Task: estimate the r2SCAN+rVV10 result for a-In0.59Zn0.41O1.3 (remark: a learned potential made the glass).
Answer: vibrational entropy at 300 K 2.79 k_B per atom and ZPE 58.3 meV atom⁻¹

Q: What does r2SCAN+rVV10 give for amorphous C85Si15 at 2.808 g/cm³ (remark: a learned potential made the glass)?
A: The vibrational entropy at 300 K is 0.789 k_B per atom and the ZPE is 145 meV atom⁻¹.

Task: estimate the r2SCAN+rVV10 result for a-AlHfOxNy (Al:Hf = 57:43, O:N = 50:50) (remark: a learned potential made the glass).
Answer: vibrational entropy at 300 K 1.98 k_B per atom and ZPE 80.9 meV atom⁻¹

Q: What does r2SCAN+rVV10 give for a-Ge0.21Sb0.06Se0.73 (remark: a learned potential made the glass)?
A: The vibrational entropy at 300 K is 4.98 k_B per atom and the ZPE is 27.0 meV atom⁻¹.

Q: What does r2SCAN give for Al0.75W0.25 metallic glass (remark: a learned potential made the glass; some cells are partly ordered)?
A: The vibrational entropy at 300 K is 3.27 k_B per atom and the ZPE is 43.5 meV atom⁻¹.

Q: What does r2SCAN+rVV10 give for a-Si0.48Y0.36Al0.16O1.74 (remark: a learned potential made the glass)?
A: The vibrational entropy at 300 K is 1.95 k_B per atom and the ZPE is 87.9 meV atom⁻¹.

Q: What does r2SCAN+rVV10 give for amorphous B51H28N21 at 2.017 g/cm³ (remark: a learned potential made the glass)?
A: The vibrational entropy at 300 K is 0.711 k_B per atom and the ZPE is 180 meV atom⁻¹.

Task: estimate the r2SCAN result for amorphous Mo62B28Si10 (remark: a learned potential made the glass).
Answer: vibrational entropy at 300 K 2.84 k_B per atom and ZPE 54.6 meV atom⁻¹